At the r2SCAN0 level, cubic BaF48Sn8Sr7 in Fm-3m shows a total magnetic moment per formula unit of 0.00 μB.